r²SCAN gives LiYTe2 (P3m1) a calculated density of 4.60 g cm⁻³, an energy above the convex hull of competing phases of 16 meV/atom and a cohesive energy per atom of 4.08 eV/atom.
HSE predicts that wurtzite magnesium sulfide has a calculated minimum direct energy gap of 4.555 eV.
r²SCAN gives beta-lead tellurite a calculated density of 7.18 g cm⁻³, an energy above the convex hull of competing phases of 14 meV/atom and a cohesive energy per atom of 3.93 eV/atom. In the lab, PbTeO3 (matthiasweilite, triclinic, P-1) shows a density of 7.314 g/cm³ (X-ray density).
r²SCAN predicts that the lanthanum iron boride LaFe4B4 (P42/n, tetragonal) has a calculated density of 6.78 g cm⁻³, an energy above the convex hull of competing phases of 100 meV/atom, a cohesive energy per atom of 5.51 eV/atom and a N(EF) of 0.55 per eV per atom.
r2SCAN+rVV10 gives claudetite II (arsenic trioxide) a calculated density of 4.11 g cm⁻³, an energy above the convex hull of competing phases of 7 meV/atom and a cohesive energy per atom of 4.23 eV/atom. Measurements on As2O3 (P21/c) find a density of 4020 kg/m³ (monoclinic (claudetite II)) and a cohesive energy of 4.1007 eV per atom (claudetite, 0 K).
PBEsol+DMFT at 600 K with a fixed double counting predicts that Co6H (P-31m) (double counting: fixed, kelvin: 600) has a magnetic-ion share of the DMFT DOS at the gap edge where that share is smaller (0 if gapless or if a wide band sets the gap) of 0.0 %.
r2SCAN+rVV10 predicts that the palladium arsenide PdAs (P63/mmc, hexagonal) has a calculated density of 8.74 g cm⁻³, an energy above the convex hull of competing phases of 74 meV/atom, a cohesive energy per atom of 4.05 eV/atom and a N(EF) of 0.42 per eV per atom.
GGA-PBE predicts that wurtzite cadmium sulfide (P63mc, hexagonal) (biaxially strained by +1.5% in the (0001) plane, cell otherwise fixed) has an energy difference ΔE with respect to the unstrained lattice of 2.671 meV/atom and an average of the two in-plane principal stresses (tension taken as positive) of 1.768 GPa.